Calculated properties

compound & space group & system & functional & remark & result \\
\hline
tetragonal Sr2(HF)2(HF2)2(PF6)F & No. 91 & - & r2SCAN & - & nearest neighbours (H–F) 0.98 Å; nearest neighbours (P–F) 1.61 Å; nearest neighbours (Sr–F) 2.44 Å \\
orthorhombic Zr6RuN4 & No. 63 & - & HSE06 & - & calculated band gap 0.0 eV \\
orthorhombic Sr2Zn3Ge & No. 25 & - & r2SCAN & - & interband ε2 (3 eV) 6.9; interband ε2 (5 eV) 4.7 \\
CoNi3 & P63/mmc & - & r2SCAN & - & shear modulus 80 GPa \\
half-Heusler ScNiSb & - & Sc-site vacancy, in the growth environment that most promotes this defect & r²SCAN with HSE06 band edges & further charges may be stable & formation energy with Fermi level at valence band top (charge -1) 1.76 eV; formation energy with Fermi level at valence band top (charge -2) 1.79 eV; formation energy with Fermi level at valence band top (charge -3) 1.94 eV \\
tetragonal Rb2KNbOF5 & No. 107 & - & r2SCAN & - & mean Bader charge (Rb) 0.91 e; mean Bader charge (K) 0.88 e; mean Bader charge (Nb) 2.53 e; mean Bader charge (O) -1.17 e; mean Bader charge (F) -0.81 e \\
rhombohedral LaTi4S8 & No. 166 & - & r2SCAN & - & formation energy -1.8 eV/atom \\
rhombohedral LuBiO2 & No. 166 & - & r2SCAN & - & formation energy -2.6 eV/atom \\
orthorhombic TlCdScF6 & No. 74 & - & r2SCAN & - & electrons per atom (filled shells, Tl 6s) 1.9; band centre from the valence band top (filled shells, Tl 6s) -1.81 eV; electrons per atom (filled shells, Tl 6p) 0.3; band centre from the valence band top (filled shells, Tl 6p) -1.72 eV; electrons per atom (filled shells, Cd 4d) 9.9; band centre from the valence band top (filled shells, Cd 4d) -4.56 eV \\
rock-salt scandium monoantimonide & - & hole transport & r²SCAN + SOC & The undoped crystal's own electrons and holes change the coefficient by 10 μV/K or more up to 10²¹ per cm³ at 300 K, up to 10²¹ at 600 K and up to 10²¹ at 900 K, and the second set's often at heavier doping and lower temperature too. Those values, of which some even have their sign reversed, hang on the overlap, and on giving electrons and holes the same relaxation time. r2SCAN can close a real gap. HSE06 gives these bands no gap & Seebeck coefficient at 900 K (doping 1e+18 per cm³) -14 μV/K; Seebeck coefficient at 900 K (doping 1e+19 per cm³) -13 μV/K; Seebeck coefficient at 900 K (doping 1e+20 per cm³) -13 μV/K; Seebeck coefficient at 900 K (doping 1e+21 per cm³) -1 μV/K \\
hexagonal WTeSe & No. 187 & - & r²SCAN and r²SCAN+rVV10 & - & highest polar longitudinal frequency 297 cm-1 \\
LiOsO3 & R-3c & - & r2SCAN & - & Neel temperature 677 K; mean field temperature 883 K; Curie Weiss temperature -798 K; magnon bandwidth 270 meV; fastest magnon speed 84 km/s \\
tetragonal LuAg4 & No. 87 & - & r2SCAN & - & mean Bader charge (Lu) 1.66 e; mean Bader charge (Ag) -0.41 e \\
hexagonal titanium(II) telluride (TiTe) & No. 194 & - & r2SCAN & - & shear modulus 44.9 GPa; Young's modulus 107 GPa; Poisson ratio 0.20; density 6.29 g/cm³; hydrostatic bulk modulus 55.2 GPa; universal anisotropy index 1.2 \\
orthorhombic ordered Ba0.5Sr0.25Ca0.25 & No. 35 & - & PET-MAD-S 1.6 (machine-learned potential) & - & shear modulus (Hill average) 6.48 GPa; Young's modulus (Hill average) 16.45 GPa; Poisson's ratio (Hill average) 0.270; longitudinal speed of sound in a polycrystal 2.608 km/s; transverse speed of sound in a polycrystal 1.465 km/s; elastic Debye temperature 127.4 K \\
monoclinic La2TiVS6 & No. 14 & - & r2SCAN & - & energy above hull 0.0 meV/atom; cohesive energy 5.49 eV/atom; density 4.47 g/cm³ \\
monoclinic Y2Cu2Si & No. 15 & - & r2SCAN & - & states at the Fermi level per eV per atom of its element (Y 4d) 0.97; states at the Fermi level per eV per atom of its element (Cu 3d) 0.095; states at the Fermi level per eV per atom of its element (Si 3p) 0.27 \\
cubic HfRuIrAl & No. 216 & hole transport & r²SCAN + SOC & The undoped crystal's own electrons and holes change the coefficient by 10 μV/K or more up to 10¹⁹ per cm³ at 300 K, up to 10¹⁹ at 600 K and up to 10²⁰ at 900 K, and the second set's often at heavier doping and lower temperature too. Those values, of which some even have their sign reversed, hang on the gap, and on giving electrons and holes the same relaxation time. HSE06 gives these bands a gap of 0.49 eV & highest power factor over relaxation time (300 K) 3.7 ×10¹⁰ W/(m K² s); highest power factor over relaxation time (600 K) 15 ×10¹⁰ W/(m K² s); highest power factor over relaxation time (900 K) 35 ×10¹⁰ W/(m K² s) \\
Sr2InSbO6 & C2/m & 121Sb Mössbauer spectrum & r2SCAN & - & isomer shift against InSb (Sb) 8.42 mm/s; quadrupole coupling (Sb) -0.32 mm/s; field gradient Vzz (Sb) 0.74 ×10²¹ V/m²; field gradient's asymmetry (Sb) 0.74 \\
orthorhombic Gd3MoO7 & No. 62 & - & r²SCAN+U & - & gap slope with pressure 2.5 meV/GPa; calculated gap slope with log volume -0.33 eV; log moment slope with log volume 0.03; hydrostatic bulk modulus 133 GPa \\
tetragonal Zr3SnO8 & No. 115 & - & HSE06 & - & magnetic moment 0.0 μB/atom \\
BaWO4 & Cmcm & holes & HSE06 + SOC & - & Seebeck coefficient at 900 K (doping 1e+18 per cm³) 874 μV/K; Seebeck coefficient at 900 K (doping 1e+19 per cm³) 676 μV/K; Seebeck coefficient at 900 K (doping 1e+20 per cm³) 478 μV/K; Seebeck coefficient at 900 K (doping 1e+21 per cm³) 280 μV/K \\
orthorhombic Sc5TiNi6 & No. 71 & - & r2SCAN & - & plasma frequency 4.97 eV; rms Fermi velocity 4.47 ×10⁵ m/s; resistivity times mean free path 9.37 ×10⁻¹⁶ Ω m²; lowest plasma frequency 4.41 eV; highest plasma frequency 5.35 eV; resistivity times mean free path along best axis 8.15 ×10⁻¹⁶ Ω m² \\
cubic ordered Mn3Ge0.5Si0.5 & No. 200 & - & r²SCAN+rVV10 & doubtful: the run may have ended in a false, metastable or unconverged electronic or spin state & density of states within about 0.4 eV of the Fermi level 0.965 states/eV per atom; spin polarisation near the Fermi level 44.76 %; largest spin moment on one atom 1.826 μB \\